[PET-OMat-S+D3(BJ) (machine-learned potential)] potassium gold bromide KAuBr3 (C2/m): unit cell volume (Z = 4) = 636.2 Å³, volume per atom = 31.81 Å³
[r2SCAN+rVV10] Ni-Sn compound Ni3Sn (I4/mmm): unit cell volume = 99.40 Å³, number of formula units Z = 2
[revTPSS] chalcopyrite silver gallium ditelluride: unit cell volume = 487.5 Å³, number of formula units Z = 4
[r²SCAN] lanthanum gold oxide La3AuO6 (P2/m): unit cell volume = 155.4 Å³, number of atoms in the cell = 10
[GGA-PBEsol] MgRuAs (P-62m): unit cell volume = 138.5 Å³, number of formula units Z = 3, volume per atom = 15.39 Å³
[r²SCAN] BeAu2SiSe4 (I-4): unit cell volume (16 atoms) = 352.3 Å³, volume per atom = 22.02 Å³
[PBE+U] Eu6Si5C2 (Pmmn): unit cell volume = 638.6 Å³, number of atoms in the cell = 26, volume per atom = 24.56 Å³
[PET-OMAD-S (machine-learned potential)] CdAl4Sb4Te (R3m): unit cell volume (hexagonal axes) = 900.6 Å³, number of atoms in the cell = 30, volume per atom = 30.02 Å³
[r²SCAN] BaAu7As (Pmmn): unit cell volume (Z = 2) = 377.3 Å³
[DFT-LDA] B1 indium(III) nitride: unit cell volume (8 atoms) = 97.36 Å³, volume per atom = 12.17 Å³
[HISS] BaIr2Cu (Cm): unit cell volume = 179.2 Å³, number of formula units Z = 2, volume per atom = 22.40 Å³
[PET-OMat-S (machine-learned potential)] AlB7P8 (P3m1): unit cell volume (16 atoms) = 205.3 Å³, volume per atom = 12.83 Å³
[PET-OMat-S (machine-learned potential)] magnesium cadmium mercury telluride MgCd2HgTe4 (P2/m): unit cell volume = 232.3 Å³, number of formula units Z = 1, volume per atom = 29.03 Å³
[GGA-PBEsol] Mn2Fe2Pt3 (Imm2) (remark: doubtful): unit cell volume = 180.4 Å³, number of atoms in the cell = 14
[BEEF-vdW] MnPtO4 (C2/m): unit cell volume = 148.9 Å³, number of atoms in the cell = 12
[r²SCAN] SrSbS2I (P21/m): unit cell volume = 344.7 Å³, number of atoms in the cell = 10, volume per atom = 34.47 Å³